DFT results

r²SCAN run on ordered Hf0.25Ti0.75N (Pm-3m) finished: principal EFG component V_zz at the Hf site = 0.00 ×10²¹ V/m², principal EFG component V_zz at the Ti site = 0.29 ×10²¹ V/m², Ti quadrupolar asymmetry parameter η_Q = 0.00, size of the Ti NMR quadrupolar coupling C_Q = 1.76 MHz, position of the highest-frequency peak in the titanium NQR spectrum = 0.377 MHz
r²SCAN run on Ga2CuPt6 (P42/mnm) finished: principal EFG component V_zz at the Cu site = 2.24 ×10²¹ V/m², Cu quadrupolar asymmetry parameter η_Q = 0.23, size of the Cu NMR quadrupolar coupling C_Q = 11.9 MHz, position of the highest-frequency peak in the copper NQR spectrum = 6.01 MHz, principal EFG component V_zz at the Ga site = 3.60 ×10²¹ V/m², Ga quadrupolar asymmetry parameter η_Q = 0.41
r²SCAN run on SrMgGa2 (Pnma) finished: principal EFG component V_zz at the Sr site = 2.53 ×10²¹ V/m², Sr quadrupolar asymmetry parameter η_Q = 0.63, size of the Sr NMR quadrupolar coupling C_Q = 18.6 MHz, position of the highest-frequency peak in the strontium NQR spectrum = 3.00 MHz, principal EFG component V_zz at the Mg site = 1.20 ×10²¹ V/m², Mg quadrupolar asymmetry parameter η_Q = 0.92
r2SCAN+rVV10 run on CeTl2I4Br2 (C2/m) finished: principal EFG component V_zz at the Tl site = -4.76 ×10²¹ V/m², Tl quadrupolar asymmetry parameter η_Q = 0.10, principal EFG component V_zz at the Ce site = -7.16 ×10²¹ V/m², Ce quadrupolar asymmetry parameter η_Q = 0.51, principal EFG component V_zz at the I site = -7.70 ×10²¹ V/m², I quadrupolar asymmetry parameter η_Q = 0.23
r²SCAN run on Ca2Ge7O16 (P-4b2) finished: principal EFG component V_zz at the Ca site = -4.67 ×10²¹ V/m², Ca quadrupolar asymmetry parameter η_Q = 0.50, size of the Ca NMR quadrupolar coupling C_Q = 4.61 MHz, position of the highest-frequency peak in the calcium NQR spectrum = 0.962 MHz
r2SCAN+rVV10 run on ScY3Cs4Te8 (R-3m) finished: principal EFG component V_zz at the Y site = 0.73 ×10²¹ V/m², Y quadrupolar asymmetry parameter η_Q = 0.32, principal EFG component V_zz at the Sc site = -0.046 ×10²¹ V/m², Sc quadrupolar asymmetry parameter η_Q = 0.00, size of the Sc NMR quadrupolar coupling C_Q = 0.247 MHz, position of the highest-frequency peak in the scandium NQR spectrum = 0.053 MHz
r2SCAN+U run on Cs2PuB2O7 (C2/c) finished: principal EFG component V_zz at the Cs site = 8.73 ×10²¹ V/m², Cs quadrupolar asymmetry parameter η_Q = 0.97, size of the Cs NMR quadrupolar coupling C_Q = 0.724 MHz, position of the highest-frequency peak in the cesium NQR spectrum = 0.139 MHz, principal EFG component V_zz at the B site = 2.50 ×10²¹ V/m², B quadrupolar asymmetry parameter η_Q = 0.41
r²SCAN run on Ir5Sr2B4 (Fmmm) finished: principal EFG component V_zz at the Sr site = -8.30 ×10²¹ V/m², Sr quadrupolar asymmetry parameter η_Q = 1, size of the Sr NMR quadrupolar coupling C_Q = 61.2 MHz, position of the highest-frequency peak in the strontium NQR spectrum = 9.33 MHz, principal EFG component V_zz at the B site = 0.80 ×10²¹ V/m², B quadrupolar asymmetry parameter η_Q = 0.70
r²SCAN run on Ga6Sc2Y (P6/mmm) finished: principal EFG component V_zz at the Y site = -2.05 ×10²¹ V/m², Y quadrupolar asymmetry parameter η_Q = 0.00, principal EFG component V_zz at the Sc site = -0.70 ×10²¹ V/m², Sc quadrupolar asymmetry parameter η_Q = 0.00, size of the Sc NMR quadrupolar coupling C_Q = 3.72 MHz, position of the highest-frequency peak in the scandium NQR spectrum = 0.797 MHz
r²SCAN run on ScAm2TaO7 (Imma) finished: principal EFG component V_zz at the Sc site = 4.82 ×10²¹ V/m², Sc quadrupolar asymmetry parameter η_Q = 0.37, size of the Sc NMR quadrupolar coupling C_Q = 25.7 MHz, position of the highest-frequency peak in the scandium NQR spectrum = 5.42 MHz, principal EFG component V_zz at the Ta site = 28.7 ×10²¹ V/m², Ta quadrupolar asymmetry parameter η_Q = 0.36
r²SCAN run on CuKRb2O2 (Pnnm) finished: principal EFG component V_zz at the Rb site = 7.72 ×10²¹ V/m², Rb quadrupolar asymmetry parameter η_Q = 0.82, size of the Rb NMR quadrupolar coupling C_Q = 24.9 MHz, position of the highest-frequency peak in the rubidium NQR spectrum = 13.8 MHz, principal EFG component V_zz at the K site = 6.65 ×10²¹ V/m², K quadrupolar asymmetry parameter η_Q = 0.31
r²SCAN run on BiCu3Pd4 (P4/mmm) finished: principal EFG component V_zz at the Pd site = -4.21 ×10²¹ V/m², Pd quadrupolar asymmetry parameter η_Q = 0.60, size of the Pd NMR quadrupolar coupling C_Q = 67.1 MHz, position of the highest-frequency peak in the palladium NQR spectrum = 19.0 MHz, principal EFG component V_zz at the Bi site = -16.5 ×10²¹ V/m², Bi quadrupolar asymmetry parameter η_Q = 0.00